First-principles data

Q: What does DFT-r2SCAN give for Ba2Au (Fm-3m)?
A: The energy above hull (E_hull) is 38 meV/atom, the atomization energy per atom is 3.02 eV per atom, the D(E_F) is 1.20 per eV per atom, the γ_band is 8.46 mJ/(mol K²), the density ρ is 6.28 g/cc and the formation energy per atom including spin-orbit coupling is -0.533 eV per atom.

Q: What does DFT-r2SCAN give for hexagonal Ga3 Ir2 Ni1 Ti3 (P-62m, No. 189)?
A: The energy above hull (E_hull) is 0.0 meV/atom, the atomization energy per atom is 5.41 eV per atom, the D(E_F) is 0.17 per eV per atom, the γ_band is 3.69 mJ/(mol K²), the density ρ is 10.1 g/cc and the formation energy per atom including spin-orbit coupling is -0.804 eV per atom.